Calculated properties

With LDA, we obtain for IrO2 (space group P42/mnm) a cell volume V (6 atoms) of 61.75 Å³ and a volume per atom of 10.29 Å³.